Compound & Space group & System & Functional & Result \\
\hline
TaMo₂Si₆ & C222 & - & r2SCAN & D(E_F) 0.25 per eV per atom \\
ZnBeTe₂ & I-42d & - & HSE06 & theoretical minimum vertical gap between the valence and conduction bands 2.83 eV; theoretical band-gap energy (incl. SOC) 2.47 eV \\
CeNi2P2 & I4/mmm & (100) surface, 7.8 Å film & PBEsol & surface energy σ 1.76 J/m2 \\
SeOF2 & P21/m & at 1 GPa & sX-LDA & theoretical minimum direct band gap 5.405 eV \\
KCuPO₄ & Pbca & - & r2SCAN+U & K 3p orbital occupancy per atom 6.0; occupied K 3p band centre relative to the VBM -11.29 eV; Cu 3d orbital occupancy per atom 9.2; occupied Cu 3d band centre relative to the VBM -3.34 eV; P 3p orbital occupancy per atom 1.1; occupied P 3p band centre relative to the VBM -5.00 eV \\
Ba2CaBi2 & Cmc21 & Li on Ca's site & r2SCAN+rVV10 with HSE06 band edges & number of unpaired electrons per defect of charge 0 1; number of unpaired electrons per defect of charge -1 0.00 \\
BaSm₂PtO₅ & P4/mbm & Pt on the Sm site & r2SCAN with HSE06 band edges & ZPL position for hole capture by a center of charge -2 2.23 eV; lattice reorganization energy λ (h⁺ capture, initial q = -2) 0.81 eV; mean phonon energy of the q → q + 1 hole-capture transition with q = -2 40 meV; classical barrier for nonradiative hole capture in charge state -2 0.62 eV; PL band maximum ħω_max for radiative capture of a VBM hole in charge state -2 1.42 eV; PL band width W(300 K) for hole capture by the -2 state 0.53 eV \\
FePt4 & R-3m & - & r2SCAN & principal component of the electric field gradient at the iron site -3.39 ×10²¹ V/m²; quadrupole asymmetry parameter for iron 0.00 \\